{"compound": "Ga5IrMg", "space_group": "P4/mmm, No. 123", "method": "DFT-r2SCAN", "E above hull [meV atom⁻¹]": 68, "cohesive energy [eV per atom]": 3.54, "Fermi-level density of states [per eV per atom]": 0.25, "Sommerfeld parameter γ from the bare DOS at EF [mJ/(mol K²)]": 4.20, "ρ [g cm⁻³]": 7.93, "heat of formation with spin-orbit effects included [eV per atom]": -0.244}
{"compound": "SnMgSe2", "space_group": "R-3m, No. 166", "method": "DFT-PBEsol", "entropy at 298.15 K [J/(mol K)]": 163.72}
{"compound": "Hf2Mn3Co", "space_group": "P4332", "method": "r2SCAN, quasi-harmonic to first order, at constant pressure, with the electrons' part, if any", "heat capacity at constant pressure at 300 K (r2SCAN) [J/(mol K)]": 144.0}
{"compound": "La3Al4Ge2", "space_group": "C2/m", "method": "DFT-r2SCAN", "E above hull [meV atom⁻¹]": 7, "cohesive energy [eV per atom]": 4.48, "Fermi-level density of states [per eV per atom]": 0.33, "Sommerfeld parameter γ from the bare DOS at EF [mJ/(mol K²)]": 7.11, "ρ [g cm⁻³]": 5.09}
{"compound": "a-As–Te–Se (10 at.% As, 30 at.% Te and 60 at.% Se)", "method": "r2SCAN+rVV10", "remark": "a learned potential made the glass", "S_vib(300 K) [k_B per atom]": 5.59, "E_ZPE [meV atom⁻¹]": 21.7}
{"compound": "amorphous As48Te52", "method": "r2SCAN+rVV10", "remark": "a learned potential made the glass", "S_vib(300 K) [k_B per atom]": 5.52, "E_ZPE [meV atom⁻¹]": 21.5}
{"compound": "NbScP2", "space_group": "P4/mmm, No. 123", "method": "PBEsol+DMFT", "Sommerfeld constant [mJ/(mol K²)]": 5.776}
{"compound": "Ga2Ir2Ca3", "space_group": "Pbcm, No. 57", "method": "DFT-r2SCAN", "E above hull [meV atom⁻¹]": 0.0, "cohesive energy [eV per atom]": 4.39, "Fermi-level density of states [per eV per atom]": 0.38, "Sommerfeld parameter γ from the bare DOS at EF [mJ/(mol K²)]": 6.30, "ρ [g cm⁻³]": 6.93, "heat of formation with spin-orbit effects included [eV per atom]": -0.633}
{"compound": "YZnGa6", "space_group": "Cmmm", "method": "DFT-r2SCAN", "E above hull [meV atom⁻¹]": 152, "cohesive energy [eV per atom]": 2.99, "Fermi-level density of states [per eV per atom]": 0.36, "Sommerfeld parameter γ from the bare DOS at EF [mJ/(mol K²)]": 6.72, "ρ [g cm⁻³]": 6.40}
{"compound": "NbTa2Ti2C5", "space_group": "R3m, No. 160", "method": "r2SCAN+DMFT at 600 K with a fixed double counting", "magnetic-ion contribution to the states at the poorer edge of the DMFT gap (0 if there is no gap or a wide band sets it) [%]": 0.00, "electronic heat capacity coefficient by DMFT [mJ/(mol K²)]": 7.4}
{"compound": "Mo2Gd2O7", "space_group": "I4_1/a, No. 88", "method": "r2SCAN+U", "vibrational entropy at 50 K [J/(mol K)]": 19, "vibrational entropy at 100 K [J/(mol K)]": 63, "vibrational entropy at 200 K [J/(mol K)]": 155, "vibrational entropy at 298 K [J/(mol K)]": 234, "vibrational entropy at 600 K [J/(mol K)]": 403, "vibrational entropy at 1000 K [J/(mol K)]": 537}
{"compound": "orthorhombic MgGeN2", "method": "DFT-r2SCAN", "heat capacity Cv at 50 K [J/(mol K)]": 4.8, "heat capacity Cv at 100 K [J/(mol K)]": 20.4, "heat capacity Cv at 200 K [J/(mol K)]": 49.2, "heat capacity Cv at 298 K [J/(mol K)]": 68.0, "heat capacity Cv at 600 K [J/(mol K)]": 89.2, "heat capacity Cv at 1000 K [J/(mol K)]": 95.6}